DFT results

Compound, Symmetry, Functional, Result
Mg3Ni2Al intermetallic, No. 227, r2SCAN meta-GGA, formation energy -0.32 eV per atom
BiMg2CrO6 (bismuth magnesium chromium oxide), No. 63, r2SCAN+U, highest mode slope 4.0 cm-1/GPa; highest mode Gruneisen parameter 0.35; least Gruneisen parameter of modes from 50 cm-1 -13.9; bulk modulus 84 GPa